Simulation summary

At the r²SCAN level, Zr3Fe in C2/m shows a ΔHf of 0.00 eV atom⁻¹.

At the r²SCAN level, tetragonal HgBeF4 in I41/a shows a ΔHf of -2.55 eV atom⁻¹.

At the PBE level, tetragonal TiTaCN in P4/mmm shows a ΔHf of -1.09 eV atom⁻¹.

According to r2SCAN+D4, hexagonal LuHS in P-6m2 has a ΔHf of -1.75 eV atom⁻¹.

According to PBE, monoclinic Cs3Na2ZrAs3 in C2/m has a ΔHf of -0.63 eV atom⁻¹.

At the r²SCAN level, hexagonal Ta2GeC in P63/mmc shows a ΔHf of -0.54 eV atom⁻¹.

At the r2SCAN+rVV10 level, orthorhombic La2CuInSe5 in Cmc21 shows a ΔHf of -1.52 eV atom⁻¹.

At the PBE level, orthorhombic CuSe3Br in Pmna shows a ΔHf of -0.15 eV atom⁻¹.

According to PBE, cubic LiBe2B in Fm-3m has a ΔHf of 0.10 eV atom⁻¹.

According to r²SCAN, YRuAl in Cmcm has a ΔHf of -0.58 eV atom⁻¹.

According to r2SCAN+rVV10, rhombohedral ordered Na0.5Li0.5Pb in R-3m has a ΔHf of -0.26 eV atom⁻¹.

According to r²SCAN, orthorhombic Bi2Ga4O9 in Pbam has a ΔHf of -1.84 eV atom⁻¹.

According to r²SCAN, Si3HfCN3 in P4mm (remark: doubtful: it includes the strain energy of another functional's geometry) has a ΔHf of -0.41 eV atom⁻¹.

At the r²SCAN level, WCo2 in Fd-3m (remark: doubtful) shows a ΔHf of 0.08 eV atom⁻¹.

In experiments on ZnTe (F-43m), the formation enthalpy is -28.1 kcal/mol, or -0.609 eV/atom (298 K). According to LDA, wurtzite ZnTe in P63mc has a ΔHf of -0.39 eV atom⁻¹.

At the PET-OMAD-S (machine-learned potential) level, trigonal AlBPSb in P3m1 shows a ΔHf of -0.07 eV atom⁻¹.